NaBi3O4Br2 in Amm2 by r2SCANh -> total magnetization per formula unit 0.00 μ_B